Simulation summary

formula	space group	theory	Hf 5d electron count per atom (filled states)	hafnium 5d band centre (filled states only, Fermi level at zero) [eV]	Ni 3d electron count per atom (filled states)	nickel 3d band centre (filled states only, Fermi level at zero) [eV]	Sn 5s electron count per atom (filled states)	tin 5s band centre (filled states only, Fermi level at zero) [eV]
HfNi2Sn2	P4/nmm	r2SCAN	3.0	-2.34	9.0	-2.09	1.3	-8.37